GFN1-xTB (tight binding) predicts that AgRh₇ in Fm3̄m has a unit cell volume (Z = 4) of 473.3 Å³.

rVV10 predicts that HgGeS in P3m1 has a unit cell volume (Z = 1) of 79.39 Å³ and a volume per atom of 26.46 Å³.

PET-OMAD-S (machine-learned potential) predicts that YScAuGa in P42/mmc has a unit cell volume of 163.8 Å³ and a number of atoms in the cell of 8.

rVV10 gives Sc₂Ge₄InGaTe₁₀ in P3m1 a unit cell volume of 537.2 Å³ and a number of formula units Z of 1.

DFT-r2SCAN predicts that YPt2CuAl in I-4m2 has a unit cell volume (10 atoms) of 177.1 Å³.

DFT-PBEsol gives Bi₂In₄Ca in C2/m a unit cell volume (14 atoms) of 382.3 Å³.

r2SCAN+rVV10 predicts that SnRa₃S₄ in Cmc2₁ has a unit cell volume of 1033 Å³ and a number of formula units Z of 4.

DFT-PBEsol gives Ba₄PI₂Br₃ in Cm a unit cell volume (20 atoms) of 820.6 Å³.

DFT-PBE predicts that HfZrSi2O8 in I-4m2 has a unit cell volume of 266.0 Å³, a number of atoms in the cell of 24 and a volume per atom of 11.08 Å³.

PET-OMat-S+D3(BJ) (machine-learned potential) predicts that rhombohedral WS₂ has a unit cell volume (hexagonal axes, Z = 3) of 158.6 Å³ and a volume per atom of 17.63 Å³.

PET-OMat-S (machine-learned potential) gives TaTiGe₂ in Cmmm a unit cell volume of 133.5 Å³, a number of atoms in the cell of 8 and a volume per atom of 16.69 Å³.

DFT-PBEsol predicts that Ir₃Mn in P2/m has a unit cell volume of 54.11 Å³ and a number of formula units Z of 1.

PBE+U predicts that Ni₂CuCa₂O₅ in Cmmm has a unit cell volume (20 atoms) of 246.4 Å³.

DFT-r2SCAN predicts that Tl₄Os₇ThPr₂₂ in Cmc2₁ has a unit cell volume (136 atoms) of 4008 Å³ and a volume per atom of 29.47 Å³.

DFT-r2SCAN gives ScTaP2 in R-3m a unit cell volume (hexagonal axes, Z = 3) of 205.1 Å³.

r2SCAN+rVV10 predicts that BiPb₃ in Pm3̄m has a unit cell volume of 123.1 Å³, a number of formula units Z of 1 and a volume per atom of 30.78 Å³.

DFT-PBE predicts that Ag in Fm-3m has a unit cell volume (4 atoms) of 71.80 Å³.

CHGNet 0.3.0 (machine-learned potential) gives AlNaK₂F₆ in Fm3̄m a unit cell volume of 561.9 Å³ and a number of atoms in the cell of 40.

r2SCAN+D3(BJ) predicts that plattnerite (PbO₂) has a unit cell volume (6 atoms) of 84.38 Å³.

DFT-r2SCAN gives Ga₅In₃As₈ in P3m1 a unit cell volume of 398.0 Å³ and a number of atoms in the cell of 16.

DFT-PBEsol predicts that Al₆In₂CdSr₃Sb₃ in P31m has a unit cell volume (Z = 1) of 411.2 Å³.

DFT-PBEsol predicts that AlGa₂N₃ in P6₃mc has a unit cell volume of 132.8 Å³ and a number of formula units Z of 2.

BEEF-vdW predicts that RhK₂O₂F in P3̄m1 has a unit cell volume (Z = 1) of 89.11 Å³.

r2SCAN+rVV10 gives Sr3(BO3)2 in R-3c a unit cell volume (hexagonal axes) of 874.5 Å³ and a number of atoms in the cell of 66.